Formula  Symmetry  Theory  Conventional cell volume (Z = 4) [Å³]  Volume per atom [Å³]
tetragonal Hf2N (dihafnium nitride)  #141  DFT-r2SCAN  186.5  15.54